First-principles data

compound  symmetry  experimental value  theory  remark  result
Sr$_{8}$CaP$_{6}$  R$\bar{3}$, No. 148  -  r²SCAN+rVV10  -  hull distance 37 meV per atom; cohesion energy 3.85 eV per atom; density 3.45 g cm⁻³
alpha-sodium azanide  Fddd, No. 70  density = 1.39 g/cm³ (298 K)  r2SCAN  -  hull distance 0.0 meV per atom; cohesion energy 3.05 eV per atom; density 1.44 g cm⁻³
KNa$_{2}$BaFeTi$_{3}$Si$_{4}$O$_{18}$  P1, No. 1  -  r²SCAN+U  -  hull distance 9 meV per atom; density 3.59 g cm⁻³
C14H19N3O3  P21  -  r²SCAN+rVV10  -  hull distance 123 meV per atom; cohesion energy 4.77 eV per atom; density 1.31 g cm⁻³
Sr$_{3}$MgSiN$_{4}$  Pnna, No. 52  -  r2SCAN  -  hull distance 0.0 meV per atom; cohesion energy 4.55 eV per atom; density 4.32 g cm⁻³
KPuO2  R-3m  -  r²SCAN+U  -  hull distance 0.0 meV per atom; density 7.48 g cm⁻³
Li$_{4}$Cr$_{2}$(HPO$_{4}$)$_{3}$(PO$_{4}$)  P1, No. 1  -  r²SCAN+U  -  hull distance 43 meV per atom; density 2.92 g cm⁻³
Na5Te5U  C2/m  -  r²SCAN+rVV10  -  hull distance 63 meV per atom; cohesion energy 3.20 eV per atom; density 4.38 g cm⁻³; formation energy per atom including spin-orbit coupling -1.013 eV per atom
GdYb(PO$_{4}$)$_{2}$  I$\bar{4}$m2, No. 119  -  r2SCAN  -  hull distance 4 meV per atom; cohesion energy 6.12 eV per atom; density 5.98 g cm⁻³; formation energy per atom including spin-orbit coupling -3.168 eV per atom
K2S6UY2  C2/m  -  r²SCAN+rVV10  -  hull distance 20 meV per atom; cohesion energy 5.26 eV per atom; density 3.70 g cm⁻³; formation energy per atom including spin-orbit coupling -2.075 eV per atom
Tl3CaPu2S6  C2/m  -  r²SCAN+rVV10  -  hull distance 3 meV per atom; cohesion energy 4.43 eV per atom; density 7.00 g cm⁻³; formation energy per atom including spin-orbit coupling -1.467 eV per atom
AgGaAl$_{4}$S$_{8}$  P$\bar{4}$2m, No. 111  -  r2SCAN  -  hull distance 16 meV per atom; cohesion energy 4.18 eV per atom; density 2.96 g cm⁻³
K$_{3}$PrEr$_{2}$Se$_{6}$  C2/m, No. 12  -  r²SCAN+rVV10  4f levels left out  hull distance 6 meV per atom; density 5.10 g cm⁻³
Bi$_{3}$O$_{3}$(PO$_{4}$)  C2/m, No. 12  -  r2SCAN  -  hull distance 0.0 meV per atom; cohesion energy 4.47 eV per atom; density 7.92 g cm⁻³; formation energy per atom including spin-orbit coupling -1.600 eV per atom
CsGdMgSe$_{3}$  Cmcm, No. 63  -  r²SCAN+rVV10  -  hull distance 14 meV per atom; cohesion energy 4.32 eV per atom; density 4.86 g cm⁻³
Rb$_{2}$InAlSe$_{4}$  Fddd, No. 70  -  r²SCAN+rVV10  -  hull distance 72 meV per atom; cohesion energy 3.52 eV per atom; density 3.98 g cm⁻³